Simulation summary

[r2SCAN] MnCaSrS₃ (Cmcm, No. 63): energy above the convex hull = 68 meV/atom, cohesive energy = 4.61 eV/atom, ρ = 3.24 g/cm3
[r2SCAN] La₂Ca₃Ge₄ (P2₁/c, No. 14): energy above the convex hull = 0.0 meV/atom, cohesive energy = 4.19 eV/atom, ρ = 4.77 g/cm3